DFT results

La2MgTiO6 in P21/c by vdW-DF2 => ΔHf -3.62 eV/atom
Nb3Ni3Ga2 intermetallic in No. 63 by DFT (r2SCAN) => ΔHf -0.26 eV/atom
MoCu3 intermetallic in No. 47 by DFT (r2SCAN) => ΔHf 0.25 eV/atom
CoPd5Si3 (cobalt palladium silicide) in No. 38 by DFT (r2SCAN) => ΔHf -0.54 eV/atom
PHF4 (tetrafluorophosphorane) in No. 57 by r²SCAN+rVV10 => ΔHf -2.28 eV/atom
BaIrO5 (barium iridium oxide) in No. 2 by DFT (r2SCAN) => ΔHf -1.29 eV/atom
K2Pb2O3 (potassium lead oxide) in No. 199 by DFT (LDA) => ΔHf -1.50 eV/atom
Nb6RhAu intermetallic in No. 200 by hybrid DFT (HSE06) => ΔHf -0.25 eV/atom
RuRh2Au in P4/mmm by DFT (r2SCAN) => ΔHf 0.07 eV/atom
AuIn2Sn in I-4m2 by DFT (LDA) => ΔHf 0.01 eV/atom
Li2Ti2NiPdIn2 in No. 115 by DFT (r2SCAN) => ΔHf -0.43 eV/atom
Au (gold) in No. 213 by r²SCAN+rVV10 => ΔHf 0.07 eV/atom
Mo2CoP in Amm2 by hybrid DFT (HSE06) (remark: doubtful: it includes the strain energy of another functional's geometry) => ΔHf -0.13 eV/atom
B4P3Bi in No. 38 by DFT-PBEsol => ΔHf 0.05 eV/atom
HfSnO4 (hafnium tin oxide) in No. 65 by r²SCAN+U => ΔHf -2.91 eV/atom
KSr2ScCl8 (potassium strontium scandium chloride) in No. 10 by r²SCAN+rVV10 => ΔHf -2.63 eV/atom
Zn2InSb2 (zinc indium antimonide) in No. 42 by r²SCAN+SOC => ΔHf 0.01 eV/atom
SrAg6Sn2 intermetallic in No. 123 by hybrid DFT (HSE06) => ΔHf -0.18 eV/atom
ordered RbI0.125Br0.5Cl0.375 in No. 166 by r²SCAN+rVV10 => ΔHf -2.04 eV/atom
CdHgZnTe3 in Cm by rMS-RPBEl (remark: doubtful: it includes the strain energy of another functional's geometry) => ΔHf -0.36 eV/atom
Bi2Ge3O9 in No. 176 by DFT-PBE => ΔHf -1.50 eV/atom
CdHCl3 in No. 11 by r²SCAN+rVV10 => ΔHf -1.09 eV/atom
CO2 (carbon dioxide) in No. 167 by DFT (LDA) => ΔHf -1.37 eV/atom
Na4ThSe4 (sodium thorium selenide) in No. 12 by r²SCAN+rVV10 => ΔHf -1.54 eV/atom
Nb3Mo intermetallic in No. 123 by hybrid DFT (HSE06) => ΔHf -0.04 eV/atom
BaSrAu2As2 in P-6m2, 2 + 2 superlattice by DFT (r2SCAN) => ΔHf -1.08 eV/atom
SrPbSn intermetallic in No. 10 by r²SCAN+rVV10 => ΔHf -0.55 eV/atom
Ti5Si2C3 MAX phase by DFT (r2SCAN) => ΔHf -0.90 eV/atom
BiAlS3 (bismuth aluminum sulfide) in No. 11 by DFT-PBEsol => ΔHf -0.73 eV/atom
Cu2As in P4/nmm, no spin by r²SCAN+rVV10 => ΔHf 0.00 eV/atom
HfRuSi (hafnium ruthenium silicide) in No. 62 by PET-OMat-S (machine-learned potential) => ΔHf -0.91 eV/atom
α-cobalt iodide by vdW-DF3-opt2 => ΔHf -0.02 eV/atom; vs expt.: formation enthalpy = -88.7 kJ/mol (298 K)